First-principles data

Q: What does r²SCAN give for Cr5Ga (Cmmm)?
A: The ε′(633 nm) is 8.7 and the dielectric loss factor ε″ at 633 nm wavelength is 20.

Q: What does r²SCAN give for LaHfZrIr2 (I-4m2)?
A: The ε′(633 nm) is -1.1 and the dielectric loss factor ε″ at 633 nm wavelength is 23.

Q: What does r²SCAN give for BaSrCu4Si2 (P-6m2)?
A: The ε′(633 nm) is -3.6 and the dielectric loss factor ε″ at 633 nm wavelength is 12.

Q: What does r²SCAN give for VMnAl2 (F-43m)?
A: The ε′(633 nm) is -0.50 and the dielectric loss factor ε″ at 633 nm wavelength is 21.

Q: What does r²SCAN give for Nb5Ga3 (I4/mcm)?
A: The ε′(633 nm) is 5.9 and the dielectric loss factor ε″ at 633 nm wavelength is 23.

Task: estimate the r²SCAN result for Ni2Ge (P4/nmm).
Answer: ε′(633 nm) -3.3 and dielectric loss factor ε″ at 633 nm wavelength 22

Task: estimate the r²SCAN result for BaGa2AlGe (Imm2).
Answer: ε′(633 nm) 2.7 and dielectric loss factor ε″ at 633 nm wavelength 29

Task: estimate the r²SCAN result for YAl (Cmcm).
Answer: ε′(633 nm) -3.3 and dielectric loss factor ε″ at 633 nm wavelength 19

Task: estimate the r²SCAN result for YRhC2 (Amm2).
Answer: ε′(633 nm) 15 and dielectric loss factor ε″ at 633 nm wavelength 11

Task: estimate the r²SCAN result for Y4GaS3 (I4/mmm).
Answer: ε′(633 nm) 0.03 and dielectric loss factor ε″ at 633 nm wavelength 11

Task: estimate the r²SCAN result for RhPt6Zn (P4/mmm).
Answer: ε′(633 nm) -20 and dielectric loss factor ε″ at 633 nm wavelength 26

Task: estimate the r2SCAN+rVV10 result for BaCd2SbP (P3m1).
Answer: ε′(633 nm) 20 and dielectric loss factor ε″ at 633 nm wavelength 8.5